r²SCAN run on Pb2(C2O4)Cl2 (C2/m) finished: elastic constant C44 = 17.6 GPa, elastic constant C55 = 20.1 GPa, elastic constant C66 = 15.2 GPa, elastic constant C15 = -0.2 GPa, elastic constant C25 = 2.2 GPa, elastic constant C35 = 1.0 GPa
r²SCAN run on Nb2FeNiSn2 (I-42d), at 300 K finished: lattice thermal conductivity κ_L = 17 W/m·K, phonon thermal conductivity of the isotopically pure crystal = 17 W/m·K, κ_L at 100 nm grain size = 10 W/m·K, lattice thermal diffusivity (D_lat) = 7.8 mm²/s, isochoric volumetric heat capacity = 2.18 MJ/(m³ K), heat-capacity-weighted anharmonic linewidth (% of frequency) = 0.61
r²SCAN run on EuNi2PH (Cmcm) finished: first-neighbor distance r(Ni–H) = 1.88 Å, first-neighbor distance r(Ni–P) = 2.27 Å, first-neighbor distance r(Eu–H) = 2.53 Å
r2SCAN with the coupling to phonons run on B2MoNb (Amm2, no. 38), spin-orbit: if heavy finished: linear specific heat coefficient γ_el (r2SCAN, incl. any SOC correction) = 5.84 mJ/(mol K²)
r2SCAN+rVV10 run on CdClSb (Ima2, no. 46) finished: electron effective mass m_n* (density of states) = 0.38 m₀, N_c at 300 K = 5.8e+18 per cm³, energy offset of the second conduction band from the first = 1.38 eV, hole effective mass m_h* = 0.27 m₀, density of states effective mass of holes = 0.43 m₀, effective DOS N_v (T = 300 K) = 7.1e+18 per cm³
r²SCAN run on Ba3Nb2SnO9 (P-3m1) finished: mean atomic volume = 14.0 Å3/atom
r2SCAN, from the Fermi surface run on CN2Na7 (C2/m, no. 12) finished: ⟨ω_p⟩ = 3.88 eV
a learned potential run on amorphous 63SiO2–18.5Y2O3–11.3Al2O3–7.2Ta2O5 (mol%) finished: density ρ = 3.810 g/cm³, atomic density (N) = 72.48 atoms/nm³, mean cation co-ordination number = 4.901
r2SCAN with HSE06 band edges run on Ag2O3 (Fdd2, no. 43), point defect F_O, Wyckoff position 8a at (0, 0, 0.09), chemical potentials set by the host's decomposition phases (remark: further charges may be stable) finished: charge-state +1 formation energy (E_F at the VB maximum) = -1.14 eV, charge-state 0 formation energy (E_F at the VB maximum) = 0.32 eV
r2SCAN+rVV10 run on I6MgPu (P-31m, no. 162) finished: calculated band-gap energy = 0.34 eV
r2SCAN+rVV10 run on cubic FeCo(110) deposited on rhombohedral Bi2Se3(0001) (remark: this method failed a lab check: work of separation) finished: work of separation W_sep = 1.55 J/m2
r²SCAN run on B6C3Pa2Sc (P6/mmm, no. 191) finished: average interband ε₂ between 800 and 2500 nm = 24
GGA-PBEsol run on TaNb5Ru6 (Immm), (001) surface, 12.6 Å film finished: electronic DOS in a window of about ±0.2 eV centered on the Fermi energy = 0.902 states/eV per atom
r2SCAN shifted to the HSE06 gap run on Pb4Zr3TiO12 (I4mm) finished: long-wavelength index of refraction = 2.34, electronic part of the relative permittivity (ε_el) = 5.46, refractive index at 589 nm = 2.42, birefringence Δn at long wavelengths = 0.010, birefringence Δn at 589 nm = 0.013, Abbe number (ν_d) = 21
r²SCAN run on Y2HfN3 (I4/mmm) finished: first-neighbor distance r(Hf–N) = 2.24 Å, first-neighbor distance r(Y–N) = 2.35 Å
r2SCAN+U run on CoO4V (Cmcm, no. 63), at T = 300 K finished: median heat-carrier MFP = 93 nm, median speed of heat-carrying phonons = 3.9 km s⁻¹, thermal-conductivity-weighted median phonon lifetime = 22 ps